[PET-OMat-S (machine-learned potential)] Ni2PdSn4 (space group R-3m): unit cell volume (hexagonal axes, 21 atoms) = 412.3 Å³